When Pb3CdS4 [Pmmm] is calculated with SevenNet-l3i5 (machine-learned potential), the unit cell volume (Z = 1) is 204.0 Å³ and the volume per atom is 25.50 Å³.
We ran r2SCAN on B2 HgMn and found that its conventional cell volume (Z = 1) is 36.77 Å³.
We ran PBE on Cs2NaAlBi2 [Ibam] and found that its cell volume (24 atoms) is 981.8 Å³.
We ran r2SCAN on Cs2GeI6 [Fm-3m] and found that its cell volume V is 1577 Å³, its number of formula units Z is 4 and its volume per atom is 43.80 Å³.
We ran r2SCAN on Mg2NiIn [P4/mmm] and found that its unit cell volume is 71.80 Å³ and its number of atoms in the cell is 4.
When Ac2ZnO4 [I4/mmm] is calculated with r2SCAN, the conventional cell volume is 208.3 Å³ and the number of atoms in the cell is 14.
When MgCd3S2Te2 [Cm] is calculated with r2SCAN, the volume of the conventional unit cell is 467.3 Å³ and the number of atoms in the cell is 16.
When Si6GeC5 [Pm] is calculated with PBE, the conventional cell volume is 149.2 Å³, the number of formula units Z is 1 and the volume per atom is 12.43 Å³.
When Rh [Fm-3m] is calculated with r2SCAN, the cell volume (4 atoms) is 55.07 Å³.
We ran optPBE-vdW on BiSb3S4Te2 [Cm] and found that its unit cell volume is 575.8 Å³ and its number of formula units Z is 2.
When CdGa7 [Fm-3m] is calculated with TPSS, the cell volume (Z = 4) is 595.1 Å³ and the volume per atom is 18.60 Å³.
When TaCoCuAl [Pmm2] is calculated with WC, the cell volume V is 54.06 Å³ and the number of atoms in the cell is 4.
When Al4BAs5 [R3m] is calculated with PET-OMat-S (machine-learned potential), the cell volume (hexagonal axes, 30 atoms) is 650.9 Å³.
We ran PET-OMAD-S (machine-learned potential) on scheelite-type HfGeO4 and found that its unit cell volume (24 atoms) is 245.3 Å³ and its volume per atom is 10.22 Å³.
When monoclinic KLuW2O8 is calculated with revPBE+D3, the unit-cell volume is 628.3 Å³ and the number of formula units Z is 4.
When Lu2CO [P4/mmm] is calculated with r2SCAN, the volume of the unit cell is 55.32 Å³, the number of formula units Z is 1 and the volume per atom is 13.83 Å³.